Computed values

trigonal In₃SeF₇ (P3m1) was studied in r2SCAN+rVV10, where its isochoric heat capacity (50 K) equals 68 J/(mol K), its isochoric heat capacity (100 K) equals 132 J/(mol K), its isochoric heat capacity (200 K) equals 209 J/(mol K), its isochoric heat capacity (298 K) equals 240 J/(mol K), its isochoric heat capacity (600 K) equals 265 J/(mol K) and its isochoric heat capacity (1000 K) equals 271 J/(mol K).
Within r²SCAN, hexagonal LaPtSi (P6̄m2) is found to have an energy above hull of 33 meV/atom, a cohesive energy of 5.98 eV/atom, a states at Fermi level of 0.65 per eV per atom, an unenhanced Sommerfeld coefficient of 4.59 mJ/(mol K²), a density of 8.93 g/cm³ and a formation energy with spin-orbit coupling of -1.211 eV/atom.
Within r²SCAN, Zr4CoCu3 (Pmm2) is found to have an energy above hull of 35 meV/atom, a cohesive energy of 5.06 eV/atom, a states at Fermi level of 0.63 per eV per atom, an unenhanced Sommerfeld coefficient of 11.84 mJ/(mol K²) and a density of 7.39 g/cm³.
Within PBEsol+DMFT, an atomically thin sheet of rhombohedral VSn₂Se₆ (R3̄) (1 layer) (remark: not the ground state) is found to have an electronic heat capacity coefficient γ of 11.907 mJ/(mol K²).
Pd14SbAs (Amm2) was studied in r²SCAN, where its energy above hull equals 60 meV/atom, its cohesive energy equals 4.09 eV/atom, its states at Fermi level equals 0.82 per eV per atom, its unenhanced Sommerfeld coefficient equals 30.9 mJ/(mol K²), its density equals 11.43 g/cm³ and its formation energy with spin-orbit coupling equals -0.160 eV/atom.
rhombohedral BaAgIn₂ (R3m) was studied in r²SCAN, where its energy above hull equals 84 meV/atom, its cohesive energy equals 2.83 eV/atom, its states at Fermi level equals 0.43 per eV per atom, its unenhanced Sommerfeld coefficient equals 4.08 mJ/(mol K²) and its density equals 6.32 g/cm³.
Within r²SCAN, rhombohedral Ti₂Fe₃Ge (R3̄m) is found to have an energy above hull of 25 meV/atom, a cohesive energy of 4.90 eV/atom, a states at Fermi level of 0.36 per eV per atom, an unenhanced Sommerfeld coefficient of 5.16 mJ/(mol K²) and a density of 6.91 g/cm³.
Within r²SCAN, hexagonal MgZr₆Sn (P6̄m2) is found to have an energy above hull of 23 meV/atom, a cohesive energy of 5.08 eV/atom, a states at Fermi level of 0.44 per eV per atom, an unenhanced Sommerfeld coefficient of 8.24 mJ/(mol K²), a density of 6.39 g/cm³ and a formation energy with spin-orbit coupling of -0.194 eV/atom.
Within r²SCAN, tetragonal Cr₂Pt₉Zn (P4/mmm) is found to have an energy above hull of 0.0 meV/atom, a cohesive energy of 5.32 eV/atom, a states at Fermi level of 0.95 per eV per atom, an unenhanced Sommerfeld coefficient of 26.8 mJ/(mol K²), a density of 18.01 g/cm³ and a formation energy with spin-orbit coupling of -0.337 eV/atom.
orthorhombic SbAs₃ (Pmmn) was studied in r²SCAN, where its cohesive energy equals 2.75 eV/atom, its states at Fermi level equals 0.07 per eV per atom, its unenhanced Sommerfeld coefficient equals 0.64 mJ/(mol K²), its density equals 5.89 g/cm³ and its formation energy with spin-orbit coupling equals 0.039 eV/atom.
orthorhombic La₃ZnSn₂ (Pnma) was studied in r2SCAN+rVV10, harmonic, where its top of the phonon spectrum by r2SCAN equals 177 cm⁻¹, its vibrational entropy at 298 K by r2SCAN equals 268.2 J/(mol K), its most imaginary phonon (negative, or 0 if there is none) by r2SCAN equals 0 cm⁻¹, its root-mean-square displacement of Zn along one axis at 0 K by r2SCAN with dispersion forces equals 0.0499 Å, its mean frequency of Zn's vibrations by r2SCAN equals 126 cm⁻¹ and its mean force constant of Zn by r2SCAN equals 70 N/m.
monoclinic ScPd₂Zn₂ (C2/m) was studied in r²SCAN, where its energy above hull equals 34 meV/atom, its cohesive energy equals 3.68 eV/atom, its states at Fermi level equals 0.37 per eV per atom, its unenhanced Sommerfeld coefficient equals 4.40 mJ/(mol K²) and its density equals 8.15 g/cm³.
Within r²SCAN, YAgAl2 (R-3m) is found to have an energy above hull of 18 meV/atom, a cohesive energy of 4.00 eV/atom, a states at Fermi level of 0.51 per eV per atom, an unenhanced Sommerfeld coefficient of 4.84 mJ/(mol K²) and a density of 5.34 g/cm³.
Within PBEsol+DMFT, B19 VPt (Pmma) is found to have an electronic heat capacity coefficient γ of 6.554 mJ/(mol K²).
orthorhombic Ta₂FeCoNi₄ (Cmmm) was studied in PBEsol+DMFT, where its electronic heat capacity coefficient γ equals 54.608 mJ/(mol K²).
Within PBEsol+DMFT, MoP2 (C2/m) (-3% biaxial strain in the (001) plane) is found to have an electronic heat capacity coefficient γ of 1.416 mJ/(mol K²).
Mg3Rh4Sn (R-3m) was studied in r²SCAN, where its energy above hull equals 0.0 meV/atom, its cohesive energy equals 4.39 eV/atom, its states at Fermi level equals 0.32 per eV per atom, its unenhanced Sommerfeld coefficient equals 6.00 mJ/(mol K²), its density equals 8.27 g/cm³ and its formation energy with spin-orbit coupling equals -0.615 eV/atom.
La2YRh (Cmcm) was studied in r²SCAN, where its energy above hull equals 61 meV/atom, its cohesive energy equals 4.79 eV/atom, its states at Fermi level equals 0.98 per eV per atom, its unenhanced Sommerfeld coefficient equals 9.24 mJ/(mol K²) and its density equals 6.49 g/cm³.
Within r²SCAN, tetragonal SrFeNiAs₂ (I4̄m2) is found to have an energy above hull of 0.0 meV/atom, a cohesive energy of 4.06 eV/atom, a states at Fermi level of 0.47 per eV per atom, an unenhanced Sommerfeld coefficient of 5.55 mJ/(mol K²) and a density of 6.16 g/cm³.
Within r²SCAN, PdPtZnAl (F-43m) is found to have an energy above hull of 43 meV/atom, a cohesive energy of 4.52 eV/atom, a states at Fermi level of 0.35 per eV per atom, an unenhanced Sommerfeld coefficient of 3.36 mJ/(mol K²), a density of 11.57 g/cm³ and a formation energy with spin-orbit coupling of -0.791 eV/atom.
Within r²SCAN, Sc3AlO (Pm-3m) is found to have a lowest optical phonon at the zone centre (negative if imaginary) of 230.0 cm⁻¹, a mean linear thermal expansion coefficient at 300 K of 10.27 10⁻⁶/K, a mean Grüneisen parameter at 300 K of 1.536, a heat capacity at constant pressure at 300 K of 112.35 J/(mol K) and an entropy at 298.15 K of 120.55 J/(mol K).
Within r²SCAN, LaYS2 (R-3m) is found to have an energy above hull of 0.0 meV/atom, a cohesive energy of 5.84 eV/atom, a states at Fermi level of 0.48 per eV per atom, an unenhanced Sommerfeld coefficient of 4.52 mJ/(mol K²) and a density of 5.22 g/cm³.
Within r²SCAN, tetragonal Fe₂Co₄Zn₂C (I4/mmm) is found to have an energy above hull of 147 meV/atom, a cohesive energy of 4.29 eV/atom, a states at Fermi level of 0.26 per eV per atom, an unenhanced Sommerfeld coefficient of 5.49 mJ/(mol K²) and a density of 8.21 g/cm³.
MoO(PO4) (P4/n) was studied in r2SCAN+U+rVV10, where its isochoric heat capacity (50 K) equals 12.6 J/(mol K), its isochoric heat capacity (100 K) equals 42.0 J/(mol K), its isochoric heat capacity (200 K) equals 86.8 J/(mol K), its isochoric heat capacity (298 K) equals 112.7 J/(mol K), its isochoric heat capacity (600 K) equals 150.5 J/(mol K) and its isochoric heat capacity (1000 K) equals 164.5 J/(mol K).